PBEsol run on Mg2Ge3O8 (space group C2/m, #12) finished: unit cell volume (Z = 2) = 271.3 Å³
PBEsol run on LiNiSSe (space group P3m1, #156) finished: unit cell volume (Z = 1) = 61.02 Å³
PET-OMAD-S (machine-learned potential) run on Cd2AsI (space group I-42d, #122) finished: unit cell volume (Z = 4) = 528.1 Å³, volume per atom = 33.01 Å³
PBEsol run on AgAs3 (space group R-3m, #166) finished: unit cell volume (hexagonal axes) = 229.5 Å³, number of atoms in the cell = 12
r2SCAN+rVV10 run on Cs10Si4Te3 (space group P-42m, #111) finished: unit cell volume = 795.3 Å³, number of atoms in the cell = 17
HSE06 run on CuCN (space group P63mc, #186) finished: unit cell volume (6 atoms) = 75.36 Å³, volume per atom = 12.56 Å³
EAM (force field) run on TiNiCu (space group I4mm, #107) (remark: doubtful: it relaxed to a cell whose proportions differ from the given one's by over 8%) finished: unit cell volume (Z = 2) = 81.09 Å³
LDA run on MgPO3 (space group R-3, #148) finished: unit cell volume (hexagonal axes) = 275.9 Å³, number of formula units Z = 6
r2SCAN+SOC run on TaIn2 (space group P4/mmm, #123) finished: unit cell volume = 64.34 Å³, number of atoms in the cell = 3, volume per atom = 21.45 Å³
AM05 run on NaCl-type KI finished: unit cell volume = 362.5 Å³, number of formula units Z = 4
MEAM (force field) run on ferrite (Fe) finished: unit cell volume = 23.48 Å³, number of atoms in the cell = 2
r2SCAN+U+rVV10 run on RbCuInBr6 (space group P1, #1) finished: unit cell volume = 289.7 Å³, number of atoms in the cell = 9
PBE+U run on scheelite-type SrWO4 finished: unit cell volume = 365.3 Å³, number of formula units Z = 4
SevenNet-0 (machine-learned potential) run on Cu2NiSn (space group Pmmn) finished: unit cell volume = 109.6 Å³, number of atoms in the cell = 8, volume per atom = 13.71 Å³
r2SCAN run on NaAg3HfTe4 (space group P-43m, #215) finished: unit cell volume = 292.9 Å³, number of formula units Z = 1
PBEsol run on Rh3Ga (space group Pm-3m) finished: unit cell volume (4 atoms) = 54.42 Å³, volume per atom = 13.60 Å³
PBEsol run on TiPdGe (space group P-62m) finished: unit cell volume (Z = 3) = 137.2 Å³, volume per atom = 15.25 Å³
r2SCAN run on HfRuCoZn (space group F-43m, #216) finished: unit cell volume (16 atoms) = 228.0 Å³, volume per atom = 14.25 Å³
r2SCAN run on BeAl2SiN4 (space group Pc, #7) finished: unit cell volume = 149.6 Å³, number of formula units Z = 2
revPBE run on Li2WO3(TeO3) (space group P21/c) finished: unit cell volume (40 atoms) = 534.0 Å³, volume per atom = 13.35 Å³
r2SCAN run on ReAu5 (space group Amm2) finished: unit cell volume = 205.5 Å³, number of atoms in the cell = 12
SevenNet-0 (machine-learned potential) run on MgCu3O4 (space group Cm, #8) finished: unit cell volume = 189.2 Å³, number of formula units Z = 2, volume per atom = 11.83 Å³
r2SCAN run on MnPtAl (space group P63/mmc, #194) finished: unit cell volume (6 atoms) = 89.40 Å³, volume per atom = 14.90 Å³
PET-OMat-S (machine-learned potential) run on NbW2Mo (space group P4mm, #99) finished: unit cell volume (4 atoms) = 66.13 Å³